compound, space group, system, theory, remark, result
orthorhombic K5Tl3O, "Cmcm, orthorhombic", -, r2SCAN shifted to the HSE06 gap, -, a-axis refractive index at 589 nm 3.48; index of refraction for b-polarized light (589 nm) 2.18; refractive index n_c at 589 nm 2.78
monoclinic K2MgMnBr6, "P21/c, monoclinic", -, r2SCAN+U+rVV10, -, energy above the ground-state hull 26 meV atom⁻¹; mass density 3.73 g/cm^3
orthorhombic La3AlO6, "Cmc21, orthorhombic", -, r2SCAN, -, m_h* (∥ c) 1.9 m_e; b-axis hole effective mass 4.9 m_e; effective hole mass parallel to a 5.2 m_e
rhombohedral ScNbP2, "R-3m, rhombohedral", -, r2SCAN, -, min. optical phonon freq. at Γ (imag. as negative) 158.5 cm-1
F-43m BAs(111)B on Fd-3m Ge(111), -, -, r2SCAN+rVV10, -, interface separation energy 1.84 J/m2; shortest nearest-neighbor distance across the interface 2.02 angstrom; interfacial dipole energy -0.12 eV
monoclinic Sr2Mg2Zn3AgSi4, "Cm, monoclinic", -, HISS, -, "near-Fermi-level density of states (DOS, window half-width ≈ 0.4 eV) 0.188 states/eV per atom"
cubic RbNa4Cu3F12, "Im-3, cubic", -, r2SCAN, -, d_NN(Cu–F) 1.84 angstrom; d_NN(Na–F) 2.26 angstrom; d_NN(Rb–F) 3.00 angstrom
defect chalcopyrite ZnAl2Se4, -, mobile electrons, HSE06 + SOC, -, thermopower S with 1e+18 carriers/cm³ at 900 K -463 μV K⁻¹; thermopower S with 1e+19 carriers/cm³ at 900 K -273 μV K⁻¹; thermopower S with 1e+20 carriers/cm³ at 900 K -144 μV K⁻¹
β-PbTeO3, -, tellurium on the lead site (Te_Pb), HSE06, -, trap level E_t − E_v (0/2+) 2.63 eV; trap depth E_c − E_t (0/2+) 1.19 eV; trap level E_t − E_v (2-/0) 2.71 eV; trap depth E_c − E_t (2-/0) 1.11 eV
triclinic Li4BaB2N4, "P-1, triclinic", -, r2SCAN, -, energy above the ground-state hull 0.0 meV atom⁻¹; cohesive energy 4.68 eV/atom; mass density 3.20 g/cm^3
tetragonal NbNi14Sn, "P4/mmm, tetragonal", -, r2SCAN, -, ΔH_f -0.05 eV/atom
rhombohedral Ba2MnNbS6, "R-3m, rhombohedral", -, r2SCAN, -, ΔH_f -1.59 eV/atom
tetragonal Li2CePuF8, "I-4, tetragonal", -, r2SCAN+U shifted to the HSE06 gap, -, long-wavelength refractive index 1.52; ε_inf 2.30; RI at 589 nm 1.53; long-wavelength birefringence 0.028; birefringence value (Δn) at λ = 589 nm 0.030; V_d 78
Ba2SrAg2, P4/mbm, -, r2SCAN, -, elastic tensor component C11 29.7 GPa; elastic tensor component C12 14.5 GPa; elastic tensor component C13 16.8 GPa; elastic tensor component C33 31.6 GPa; elastic tensor component C44 13.7 GPa; elastic tensor component C66 10.3 GPa
orthorhombic ZnPt3O6, "Cmmm, orthorhombic", at 600 K, r2SCAN, -, median mean free path of heat carriers 46 nm; thermal-conductivity-weighted median phonon group velocity 2.9 km/s; median relaxation time τ of the heat carriers 12 ps
monoclinic PuP4O12, "C2/m, monoclinic", -, r2SCAN+U, -, O 2p electron count per atom (filled states) 5.0; centroid of the occupied O 2p PDOS (E_VBM = 0) -3.01 eV
RuAl (111) [Pm-3m]/Pa (110) [I4/mmm] stack, -, -, r2SCAN+rVV10, -, interface separation energy 5.33 J/m2; shortest nearest-neighbor distance across the interface 2.45 angstrom; work function of the film minus that of the substrate 0.854 eV
trigonal RaFeRuO6, "P312, trigonal", -, r2SCAN+U, -, energy above the ground-state hull 78 meV atom⁻¹; mass density 6.01 g/cm^3; E_form (SOC) -1.643 eV/atom
BaHBrCl, Pm, -1% biaxial strain in the (001) plane, r2SCAN, -, strain energy per atom 0.765 meV atom⁻¹; avg. in-plane stress (+ = tension) -0.475 GPa
orthorhombic Sc6RhGa5, "Cmmm, orthorhombic", -, r2SCAN, "metallic, and in good metals electrons carry most of the heat", B/G 2.39; v_l 5.13 km/s; transverse sound velocity 2.66 km/s; average speed of sound 2.97 km/s; Debye temperature (Θ_D) 336 K; theoretical minimum κ_L 0.84 W/(m K)
CaBi2MnO6, R3, -, r2SCAN+U, -, phonon cutoff frequency 666 cm-1; highest long-wavelength LO phonon frequency ω_LO 664 cm-1; DOS-weighted average phonon frequency ω_av 306 cm-1; Debye temperature Θ_D based on the mean phonon frequency ⟨ω⟩ 587 K; width of the largest phonon bandgap 33 cm-1; zero-point energy (ZPE) 56.9 meV atom⁻¹
cubic Y2RuCu, "Fm-3m, cubic", -, r2SCAN, -, d_NN(Y–Cu) 2.96 angstrom; d_NN(Y–Ru) 2.96 angstrom
K2AcNpSe4, P2/m, -, r2SCAN+rVV10, -, net spin moment 0.00 μB per atom
SrTaS3, Pnma, -, r2SCAN, -, calculated band gap with SOC 0.00 eV
rhombohedral Cs3Tm3PaS8, "R-3m, rhombohedral", -, r2SCAN+rVV10, -, electron density-of-states effective mass 0.57 m_e; effective density of states in the conduction band at 300 K 1.1e+19 per cm³; energy of the next same-spin conduction band above the lowest conduction band 0.29 eV; density of states effective mass of holes 15 m_e; hole effective density of states (Nv) at 300 K 1.5e+21 per cm³; E(VB) − E(VB−1) in the spin channel of the valence-band maximum 2.19 eV
Na2SrPuBr8, P2/m, -, r2SCAN+U, -, volume magnetization μ_0M 0.11 T
rhombohedral Ag3PO4, "R3c, rhombohedral", -, r2SCAN, -, ab-plane effective electron mass 0.52 m_e; effective mass of electrons along the crystallographic c axis 0.63 m_e
triclinic CaCrP2O7(001) surface, "P-1, triclinic", terminated by O over O, r2SCAN+U, -, occupied surface-state energy referenced to the valence band top 0.11 eV; direction-averaged surface stress (tensile positive) 1.0 N/m
hexagonal Ag6InSn, "P-6m2, hexagonal", -, r2SCAN, -, atomic volume 18.6 Å³ per atom
BiIn2Te4, P4/nnc, at 300 K, r2SCAN+rVV10, -, frequency at 50% cumulative lattice thermal conductivity for 100 nm grains 27 cm-1; frequency at 90% cumulative lattice thermal conductivity for 100 nm grains 112 cm-1
monoclinic SrBeF4, "P21/c, monoclinic", -, r2SCAN, -, elastic tensor component C11 83.8 GPa; elastic tensor component C12 52.9 GPa; elastic tensor component C13 22.6 GPa; elastic tensor component C22 110 GPa; elastic tensor component C23 51.8 GPa; elastic tensor component C33 122 GPa
trigonal TlCaScCl6, "P-31c, trigonal", -, r2SCAN+rVV10, -, magnitude of e²qQ/h at the Cl site 9.18 MHz; highest zero-field quadrupole resonance frequency of the Cl nuclei 5.07 MHz